Calculated properties

Formula  Space group  Theory  Remark  Result
C17H8F3N5  P-1, #2  r2SCAN+rVV10  -  enthalpy of formation -0.06 eV/atom
Br6 Dy1 K1 Mg1  P-31c, #163  r2SCAN+rVV10  -  enthalpy of formation -1.96 eV/atom
Ga4 Pt1 Ru3  Pmmm, #47  DFT-r2SCAN  -  imaginary dielectric function ε2 (interband only) at 0.5 eV 56; imaginary dielectric function ε2 (interband only) at 0.75 eV 33; imaginary dielectric function ε2 (interband only) at 1 eV 16; imaginary dielectric function ε2 (interband only) at 1.25 eV 10; imaginary dielectric function ε2 (interband only) at 1.5 eV 9.6; imaginary dielectric function ε2 (interband only) at 2 eV 14
Ni1 P1 Pd1  P-62m, #189  DFT-PBEsol  doubtful: it relaxed to a cell whose proportions differ from the given one's by over 8%  mean atomic volume 12.5 Å^3/atom
C22H24N4O10  P-1, #2  r2SCAN+rVV10  -  electron DOS mass mde 3.0 m0; Nc at 300 K 1.3e+20 cm^-3; CB1–CB2 separation 0.85 eV; effective mass of holes 18 m0; hole density-of-states effective mass 15 m0; 300 K effective density of valence-band states NV 1.5e+21 cm^-3
Al1 As4 Ga6 Sb3  Cm, #8  DFT-HSE06  -  calculated gap between the highest occupied and lowest unoccupied levels 0.130 eV
F6 Ge1 K2 Mn1  R-3, #148  HSE12  -  magnetic moment per atom 0.50 μB per atom
B4 Cu1 Er2 O10  P21/c, #14  DFT-r2SCAN  -  300 K effective density of valence-band states NV 1.2e+21 cm^-3; energy separation to the next valence band of the same spin 0.00 eV; ΔE to VB top of opposite spin 0.34 eV
Cu8 Ga3 Ti5  Pm-3m, #221  DFT-PBEsol  -  mean atomic volume 13.4 Å^3/atom
Ni1 Pt1 S2  Pmna, #53  r2SCAN+rVV10  -  magnetic moment per atom 0.00 μB per atom
LiTiCoGe  F-43m  DFT-r2SCAN  -  magnetic moment per atom 0.00 μB per atom
indium(101) on corundum-type alumina(0001)  -  r2SCAN+rVV10  -  equilibrium interfacial distance d0 2.44 Å